Crystal & Symmetry & Theory & Calculated onset above band gap [eV] & Onset of direct absorption at 10 per μm [eV] & Direct absorption at 589 nm [per μm] & Efficiency of an ideal solar cell 0.5 μm thick by direct absorption [%] \\
\hline
ICl3 (iodine trichloride) & P-1, no. 2 & r²SCAN+rVV10 shifted to the HSE06 gap & 0.60 & 3.74 & 0.00 & 3.9 \\